Computed values

Crystal & Symmetry & Theory & Remark & Result \\
\hline
D03 Mn₃Ga & - & DFT-HSE06 & not the ground state; doubtful & conventional cell volume 264.6 Å³; number of atoms in the cell 16 \\
cubic W₃Rh & Pm3̄n, #223 & DFT-PBEsol & - & conventional cell volume (Z = 2) 121.9 Å³; volume per atom 15.24 Å³ \\
orthorhombic Cd₂Zn₂STe₃ & Pmm2, #25 & DFT (LDA) & - & conventional cell volume (8 atoms) 223.1 Å³ \\
tetragonal TaNb₂ & I4/mmm, #139 & DFT-r2SCAN & - & conventional cell volume (6 atoms) 108.1 Å³ \\